When Cd4FeOSe4 (space group I-4) is calculated with DFT (PBEsol) (remark: another spin order may be lower), the magnetic moment per formula unit is 4.01 μB. We ran r²SCAN+U on LiFeF3 (space group Cmc21) and found that its total spin moment per formula unit is 0.00 μB. We ran HLE17 on MgVI3Br (space group C2/m) (remark: another spin order may be lower) and found that its total magnetic moment is 3.01 μB/formula unit. We ran r²SCAN+U on ZnMo2O4 (space group Pbcm) and found that its magnetic moment per formula unit is 0.00 μB. We ran r2SCAN meta-GGA on the strontium magnesium beryllium antimonide SrMgBeSb2 (space group P3m1) and found that its net magnetic moment per formula unit is 0.00 μB. We ran DFT-LDA on the manganese titanium chloride MnTiCl6 (space group R-3) (remark: another spin order may be lower) and found that its net magnetic moment per formula unit is 5.00 μB. When TaGa (space group P4/mmm) is calculated with r2SCAN meta-GGA, the net moment is 0.00 μB/formula unit. When Fe9Co2Pt intermetallic (space group P4/mmm) is calculated with HSEsol (remark: another spin order may be lower), the net magnetic moment per formula unit is 29.96 μB.